Q: What does DFT-r2SCAN give for hexagonal CaPdCu₄ (#187)?
A: The small-sphere absorption in water over the 400–700 nm range is 24 μm²/μm³ and the small-sphere absorption in water over the 700–1350 nm range is 4.8 μm²/μm³.

Q: What does DFT-r2SCAN give for tetragonal LaAg₃Zn (#107)?
A: The small-sphere absorption in water over the 400–700 nm range is 31 μm²/μm³ and the small-sphere absorption in water over the 700–1350 nm range is 3.8 μm²/μm³.

Task: estimate the DFT-r2SCAN result for rhombohedral Y₂Ru₃Ga (#166).
Answer: small-sphere absorption in water over the 400–700 nm range 15 μm²/μm³ and small-sphere absorption in water over the 700–1350 nm range 3.9 μm²/μm³

Q: What does r²SCAN+rVV10 give for NaVTe2 (C2/m)?
A: The small-sphere absorption in water over the 400–700 nm range is 9.6 μm²/μm³ and the small-sphere absorption in water over the 700–1350 nm range is 4.8 μm²/μm³.

Q: What does DFT-r2SCAN give for Ca2Ag3Au (Cm)?
A: The small-sphere absorption in water over the 400–700 nm range is 32 μm²/μm³ and the small-sphere absorption in water over the 700–1350 nm range is 6.9 μm²/μm³.

Task: estimate the DFT-r2SCAN result for monoclinic Y₈C₃O₂ (#12).
Answer: small-sphere absorption in water over the 400–700 nm range 20 μm²/μm³ and small-sphere absorption in water over the 700–1350 nm range 10 μm²/μm³

Task: estimate the r²SCAN+rVV10 result for Y3Te2Se (I4/mmm).
Answer: small-sphere absorption in water over the 400–700 nm range 32 μm²/μm³ and small-sphere absorption in water over the 700–1350 nm range 10 μm²/μm³

Task: estimate the DFT-r2SCAN result for La6In5Ga (Cmmm).
Answer: small-sphere absorption in water over the 400–700 nm range 18 μm²/μm³ and small-sphere absorption in water over the 700–1350 nm range 3.9 μm²/μm³